DFT results

MgHf<sub>4</sub>Co<sub>5</sub> (P4/mmm) by DFT-r2SCAN → net magnetic moment 0.00 μB/atom
YFeO<sub>3</sub>(001)/Si<sub>3</sub>Ge(112) [diamond structure (110)] junction by r2SCAN+rVV10 with HSE06 band edges → valence offset (film less substrate) -2.63 eV, conduction offset (film less substrate) 0.18 eV
KTaO3/AgTaO3 on SrTiO3(001) by a dielectric-dependent hybrid + SOC (remark: this method failed a lab check: barrier for electrons) → electron barrier from the first layer into the second 0.197 eV
Y<sub>6</sub>Ga<sub>2</sub>N (Fm-3m) by mTASK → density of states within about 0.2 eV of the Fermi level 0.737 states/eV per atom